Simulation summary

- Ga$_4$SiSe$_4$ (space group I-4): HSEsol net spin moment 0.00 μB/atom
- Ru$_6$Ag$_4$O$_{19}$ (space group I23): DFT (r2SCAN) net spin moment 0.05 μB/atom
- CrRb$_2$F$_5$ (space group P4/mmm), ε$_{biax}$ = +4.5% in the (001) plane: DFT (LDA) net spin moment 0.00 μB/atom
- Ti3GeO8 (space group Cmmm): r2SCANh net spin moment 0.00 μB/atom
- Ag$_2$RuV (space group P4/nmm): DFT (r2SCAN) net spin moment 0.00 μB/atom
- NpAsS (space group P4/nmm), (100)-oriented surface, 3.8 Å thick layer: PBEsol+D3(BJ) net spin moment 1.29 μB/atom
- Mn2FePtNi8 (space group Cm), +1.6% biaxial strain in the (100) plane, other dimensions held: DFT (r2SCAN) net spin moment 1.38 μB/atom
- Sb$_2$SiTe$_4$ (space group R-3m): rev-vdW-DF2 net spin moment 0.00 μB/atom
- Ru$_5$Mg (space group C2/m): DFT (r2SCAN) net spin moment 0.00 μB/atom
- boric oxide (space group Cm): hybrid DFT (HSE06) net spin moment 0.00 μB/atom
- FeLiBr$_2$I$_2$ (space group C2), (001) biaxial strain, ε$_∥$ = +1.5%, ε$_⊥$ = 0: rSCAN net spin moment 0.00 μB/atom
- GaMn$_4$Cr (space group C2/m): DFT (r2SCAN) net spin moment 0.00 μB/atom
- Cs$_9$C$_2$N$_2$I$_7$ (space group P2/m): DFT (r2SCAN) net spin moment 0.00 μB/atom
- KCe2CuS4 (space group Cmcm): DFT (r2SCAN) net spin moment 0.00 μB/atom
- NpPaN$_2$Se (space group I4mm): DFT (r2SCAN) net spin moment 0.80 μB/atom
- TcMg$_2$O$_4$ (space group Imm2): DFT (r2SCAN) net spin moment 0.00 μB/atom
- CoCeC (space group P2$_1$/c): DFT (r2SCAN) net spin moment 0.33 μB/atom
- O$_2$BiF$_6$ (space group P-1): r2SCAN+rVV10 net spin moment 0.00 μB/atom
- Pt$_6$Ni$_6$Y (space group Immm): DFT (r2SCAN) net spin moment 0.49 μB/atom
- TiYF$_6$ (space group Fm-3m), ε$_{biax}$ = +0.5% in the (110) plane: DFT (r2SCAN) net spin moment 0.12 μB/atom
- SnRhFeTi (space group F-43m): DFT (r2SCAN) net spin moment 0.00 μB/atom
- Ta$_3$Ge (space group Cmcm): DFT (r2SCAN) net spin moment 0.00 μB/atom
- IrCo2Ni8 (space group C2/m), -3% uniaxial strain along [010]: BEEF-vdW net spin moment 0.80 μB/atom
- TbIrGa3 (space group Pnma): DFT (r2SCAN) (remark: 4f moments left out) net spin moment 0.00 μB/atom